formula, symmetry, theory, result
IrLiK2H6, "P-3m1, #164", r2SCAN + spin-orbit coupling, valence spin splitting 0.00 meV; valence spin splitting coefficient α 0.00 eV Å; conduction spin splitting 0.00 meV; conduction spin splitting coefficient α 0.00 eV Å
Zn3MgO4, "Pmn2_1, #31", r2SCAN + spin-orbit coupling, valence spin splitting 0.00 meV; conduction spin splitting 0.00 meV
Cs4Br3Cl, Cmmm, r2SCAN + spin-orbit coupling, valence spin splitting 0.00 meV; valence spin splitting coefficient α 0.00 eV Å; conduction spin splitting 0.00 meV; conduction spin splitting coefficient α 0.00 eV Å
RuFeTe4, "P2/m, #10", r2SCAN + spin-orbit coupling, valence spin splitting 0.00 meV; valence spin splitting coefficient α 0.00 eV Å; conduction spin splitting 0.00 meV; conduction spin splitting coefficient α 0.00 eV Å
Rb5AgO5C, "Pmm2, #25", r2SCAN + spin-orbit coupling, valence spin splitting 0.00 meV; conduction spin splitting 0.00 meV
SrLi2Cs2Br6, "C2/m, #12", r2SCAN + spin-orbit coupling, valence spin splitting 0.00 meV; valence spin splitting coefficient α 0.00 eV Å; conduction spin splitting 0.00 meV; conduction spin splitting coefficient α 0.00 eV Å
C8H24Cl2N4, "P2_1/c, #14", r2SCAN + spin-orbit coupling, valence spin splitting 0.00 meV; valence spin splitting coefficient α 0.00 eV Å; conduction spin splitting 0.00 meV; conduction spin splitting coefficient α 0.00 eV Å
Li5PS4Cl2, "Amm2, #38", r2SCAN + spin-orbit coupling, valence spin splitting 0.00 meV; conduction spin splitting 0.00 meV
Cs5PTe, "P4/mmm, #123", r2SCAN + spin-orbit coupling, valence spin splitting 0.00 meV; valence spin splitting coefficient α 0.00 eV Å; conduction spin splitting 0.00 meV; conduction spin splitting coefficient α 0.00 eV Å
SrBa2Li4P4, "Immm, #71", r2SCAN + spin-orbit coupling, valence spin splitting 0.00 meV; valence spin splitting coefficient α 0.00 eV Å; conduction spin splitting 0.00 meV; conduction spin splitting coefficient α 0.00 eV Å
Cu2BaTe2, "Fddd, #70", r2SCAN + spin-orbit coupling, valence spin splitting 0.00 meV; valence spin splitting coefficient α 0.00 eV Å; conduction spin splitting 0.00 meV; conduction spin splitting coefficient α 0.00 eV Å
GaYNa2Cl6, "R3, #146", r2SCAN + spin-orbit coupling, valence spin splitting 0.00 meV; conduction spin splitting 33 meV
Ac2SrH8, "Immm, #71", r2SCAN + spin-orbit coupling, valence spin splitting 0.00 meV; valence spin splitting coefficient α 0.00 eV Å; conduction spin splitting 0.00 meV; conduction spin splitting coefficient α 0.00 eV Å
AlAuTe2, "P1, #1", r2SCAN + spin-orbit coupling, valence spin splitting 7 meV; valence spin splitting coefficient α 0.31 eV Å; conduction spin splitting 24 meV; conduction spin splitting coefficient α 0.40 eV Å
NASICON-type RbTi2P3O12, -, r2SCAN + spin-orbit coupling, valence spin splitting 0.00 meV; valence spin splitting coefficient α 0.00 eV Å; conduction spin splitting 0.00 meV; conduction spin splitting coefficient α 0.00 eV Å
NbRbF6, "R-3, #148", r2SCAN + spin-orbit coupling, valence spin splitting 0.00 meV; valence spin splitting coefficient α 0.00 eV Å; conduction split off energy 0.13 eV; conduction spin splitting 0.00 meV; conduction spin splitting coefficient α 0.00 eV Å
Zn7Ca2F18, "P-1, #2", r2SCAN + spin-orbit coupling, valence spin splitting 0.00 meV; valence spin splitting coefficient α 0.00 eV Å; conduction spin splitting 0.00 meV; conduction spin splitting coefficient α 0.00 eV Å
PbAgAsS3, "P2_1/c, #14", r2SCAN + spin-orbit coupling, valence spin splitting 0.00 meV; valence spin splitting coefficient α 0.00 eV Å; conduction spin splitting 0.00 meV; conduction spin splitting coefficient α 0.00 eV Å
HfK3S3, "C2/m, #12", r2SCAN + spin-orbit coupling, valence spin splitting 0.00 meV; valence spin splitting coefficient α 0.00 eV Å; conduction spin splitting 0.00 meV; conduction spin splitting coefficient α 0.00 eV Å
Sr2TaN3, Cmc21, r2SCAN + spin-orbit coupling, valence spin splitting 1 meV; conduction spin splitting 0.00 meV; conduction spin splitting coefficient α 0.06 eV Å
Sr4Y3F17, P1, r2SCAN + spin-orbit coupling, valence spin splitting 0.00 meV; conduction spin splitting 0.00 meV
RbZnIF2, Cmcm, r2SCAN + spin-orbit coupling, valence spin splitting 0.00 meV; valence spin splitting coefficient α 0.00 eV Å; conduction spin splitting 0.00 meV; conduction spin splitting coefficient α 0.00 eV Å
Rb2CdCr2O8·2H2O, "P-1, #2", r2SCAN + spin-orbit coupling, valence spin splitting 0.00 meV; valence spin splitting coefficient α 0.00 eV Å; conduction spin splitting 0.00 meV; conduction spin splitting coefficient α 0.00 eV Å
CsNaLaCl5, C2/c, r2SCAN + spin-orbit coupling, valence spin splitting 0.00 meV; valence spin splitting coefficient α 0.00 eV Å; conduction spin splitting 0.00 meV; conduction spin splitting coefficient α 0.00 eV Å